Calculated properties

[DFT-LDA] K2Te5 (space group C2/m): unit-cell volume = 483.6 Å³, number of formula units Z = 2
[r²SCAN] BeZn3Te4 (space group P-43m): unit cell volume (Z = 1) = 216.1 Å³
[GFN1-xTB (tight binding)] TaSi5C3Ge3 (space group Cm): unit cell volume (Z = 2) = 382.6 Å³
[PET-OMat-S (machine-learned potential)] ordered Sn0.5Si0.5O2 (space group Cmmm): unit cell volume = 122.6 Å³, number of atoms in the cell = 12